Simulation summary

r2SCAN+rVV10 with HSE06 band edges gives a cubic NaCl (100)/tetragonal AgGaTe₂ (103) stack, coincidence cell 2 a valence band offset (NaCl relative to AgGaTe₂) of -2.79 eV and a conduction band offset (NaCl relative to AgGaTe₂) of 2.83 eV.
r²SCAN gives Sr₃CuPtO₆ (#15) (T = 600 K) a κph ∥ a of 2.9 W m⁻¹ K⁻¹, a lattice thermal conductivity along [010] of 2.0 W m⁻¹ K⁻¹ and a lattice thermal conductivity κl in the c direction of 3.0 W m⁻¹ K⁻¹.
r²SCAN gives Ir2NiGa (P4/mmm) a real part of the dielectric function at 633 nm of 0.37 and an imaginary part of the relative permittivity at 633 nm of 27.
PBEsol predicts that Mg₃PdAl₃Ge₂ (#189) has a B0 of 81 GPa.